Simulation summary

According to DFT-r2SCAN, Zr6SiTe2 [P-62m] has a unit cell volume of 194.0 Å³ and a number of formula units Z of 1.
At the r²SCAN+rVV10 level, Zr5InSb2 [I4/mcm] shows a unit cell volume (32 atoms) of 706.9 Å³ and a volume per atom of 22.09 Å³.
According to DFT-PBE, HoRhO3 [Pnma] has a unit cell volume of 230.6 Å³ and a number of atoms in the cell of 20.
At the DFT-PBEsol level, PbPtO4 [I41md] shows a unit cell volume (Z = 4) of 297.5 Å³.
At the rVV10 level, PdCoSb4 [P21/c] shows a volume of the conventional unit cell (Z = 2) of 273.2 Å³.
At the DFT-r2SCAN level, Zr2Ni2Ge [C2/c] shows a unit cell volume of 315.8 Å³ and a number of atoms in the cell of 20.
At the DFT-r2SCAN level, alpha-mercury sulfide shows a unit cell volume (6 atoms) of 152.0 Å³.
At the DFT-r2SCAN level, LuMg2TaN4 [P4122] shows a volume of the conventional unit cell (32 atoms) of 357.4 Å³.
At the DFT (LDA) level, MgCd2O3 [P-3m1] shows a unit-cell volume of 67.83 Å³, a number of atoms in the cell of 6 and a volume per atom of 11.31 Å³.
At the DFT-r2SCAN level, BaAcAgO3 [Imm2] shows a unit-cell volume (12 atoms) of 242.4 Å³.
According to DFT-r2SCAN, YFe2B6 [Immm] has a unit cell volume (18 atoms) of 160.2 Å³.
At the DFT-PBEsol level, MgLaPd2Ga [I-4m2] shows a unit-cell volume (10 atoms) of 199.2 Å³.
According to DFT-PBEsol, Hf2GeSiO8 [I-4] has a conventional cell volume (24 atoms) of 239.5 Å³.
According to r²SCAN+D4, AuSbSe [Cm] has a unit cell volume (6 atoms) of 141.4 Å³.
At the DFT-PBEsol level, MgCdTe2 [P-4m2] shows a unit cell volume of 270.4 Å³ and a number of formula units Z of 2.
At the DFT-PBEsol level, ZrIr2In [I4/mmm] shows a volume of the unit cell (8 atoms) of 134.2 Å³ and a volume per atom of 16.78 Å³.